Crystal	Symmetry	Case	Functional	Remark	Lowest optical phonon frequency at Γ (imaginary shown as negative) [1/cm]
Pt2Co3	R-3m	on the lattice of Pt2Cu3	EAM (force field)	-	47.54
IrNi2ZnB	P4/mmm	-	PET-OMat-S (machine-learned potential)	-	84.41
Zr3MnO	Pm-3m	-3% uniaxial strain along [110], other dimensions held	HSE06	-	155.2
Li2BiSbTe4	P2/m	-	PBEsol	doubtful: two programs disagree under PBEsol	35.58
ordered SrTe0.25Se0.75	R-3m	-	optB88-vdW	-	58.99
Zn3SnO	Pm-3m	-	PET-OMat-S (machine-learned potential)	-	-121.3
ordered SnCd2Se0.5Te2.5	P3m1	-	PET-MAD-S 1.6 (machine-learned potential)	-	20.98
TiPt2	Immm	-	PET-MAD-S 1.6 (machine-learned potential)	-	93.01